First-principles data

At the DFT (PBEsol) level, NbNi2 [P6/mmm] shows a conventional cell volume of 37.98 Å³ and a number of formula units Z of 1.
At the DFT (PBEsol) level, TiO2 [P63/mmc] shows a conventional cell volume of 290.4 Å³, a number of formula units Z of 4 and a volume per atom of 24.20 Å³.
At the MACE-MPA-0 (machine-learned potential) level, SrCaTiSnO6 [Pmmm] shows a conventional cell volume of 127.9 Å³ and a number of formula units Z of 1.
According to optB88-vdW, sillenite-type Bi12GeO20 has a conventional cell volume of 1071 Å³ and a number of atoms in the cell of 66.
At the r2SCAN+rVV10 level, NaZn2(SO3)2(OH)·H2O [P-1, No. 2] shows a conventional cell volume (32 atoms) of 346.9 Å³ and a volume per atom of 10.84 Å³.
At the DFT (r2SCAN) level, Ga7P3N3Sb [R3m] shows a conventional cell volume (hexagonal axes) of 725.3 Å³, a number of formula units Z of 3 and a volume per atom of 17.27 Å³.
According to DFT (r2SCAN), Cs4RbCuO3 [C2/m, No. 12] has a conventional cell volume (18 atoms) of 505.3 Å³.
At the DFT (PBEsol) level, Zn2SSe [P-4m2, No. 115] shows a conventional cell volume of 82.77 Å³, a number of atoms in the cell of 4 and a volume per atom of 20.69 Å³.
According to DFT (r2SCAN), Ag2La2Ti3O10 [I4/mmm] has a conventional cell volume (34 atoms) of 424.3 Å³ and a volume per atom of 12.48 Å³.
At the DFT (r2SCAN) level, Ir5AuZn6 [Immm] shows a conventional cell volume (24 atoms) of 330.7 Å³.
At the DFT (PBEsol) level, SrPbCuO3 [Imm2, No. 44] shows a conventional cell volume (Z = 2) of 174.6 Å³.
At the SG4 level, Zn5Cu4 [I4/mmm] shows a conventional cell volume of 226.2 Å³ and a number of atoms in the cell of 18.